Formula & Symmetry & Theory & Remark & Net magnetic moment [μB/formula unit] \\
\hline
Ho6P5 & C2/m & DFT-r2SCAN & 4f moments left out & 0.00 \\
AlZn2SiPSe4 & C2221 & DFT-r2SCAN & - & 0.00 \\
CoMnO2 & R-3m & LAK & other calculations of this phase find no net moment & 2.0 \\
NbTaHf2C4 & I-4m2 & DFT-r2SCAN & - & 0.00 \\